DFT results

When CaBi<sub>3</sub>O<sub>6</sub> (calcium bismuth oxide) (space group R-3) is calculated with r2SCAN + spin-orbit coupling (remark: The undoped crystal's own electrons and holes change the coefficient by 10 μV/K or more up to 10²¹ per cm³ at 300 K, up to 10²¹ at 600 K and up to 10²¹ at 900 K, and the second set's often at heavier doping and lower temperature too. Those values hang on the overlap, and on giving electrons and holes the same relaxation time. r2SCAN can close a real gap. HSE06 gives these bands no gap), the thermopower S (undoped, T = 300 K) is 10 μV K⁻¹, the thermopower S (undoped, T = 600 K) is 16 μV K⁻¹ and the thermopower S (undoped, T = 900 K) is 20 μV K⁻¹.
When Y<sub>2</sub>Zn<sub>2</sub>Sn intermetallic (space group Cmmm) is calculated with DFT-r2SCAN, the B<sub>0</sub> is 71 GPa.
We ran B1WC on CsScMnI<sub>6</sub> (cesium scandium manganese iodide) (space group P312) (biaxially strained by +1.5% in the (0001) plane) and found that its net magnetization is 0.6 Bohr magnetons per atom.
When ZnMnRuO<sub>6</sub> (zinc manganese ruthenium oxide) (space group P4<sub>2</sub>nm) is calculated with r2SCAN+U, the ΔE<sub>hull</sub> is 73 meV/atom and the crystallographic density D<sub>x</sub> is 5.80 g/cm³.